Calculated properties

When Y3CoGa5 (P-62m) is calculated with r2SCAN meta-GGA, the volume-normalised absorption cross-section of a small spherical particle in water over 400–700 nm is 12 μm²/μm³ and the volume-normalised absorption cross-section of a small spherical particle in water over 700–1350 nm is 4.5 μm²/μm³.
When Sr2RuBiO6 (Fm-3m) is calculated with r2SCAN meta-GGA, the heat of formation is -1.99 eV atom⁻¹.
When CoFe2(PO4)3 (R-3c) is calculated with r2SCAN+U, the basal-plane hole effective mass is 3.4 m₀ and the effective mass of holes in the c direction is 7.4 m₀.
When HfPt3Se6Te2 (P3m1) is calculated with rVV10, the density of states within about 0.4 eV of the Fermi energy is 0.327 states/eV per atom.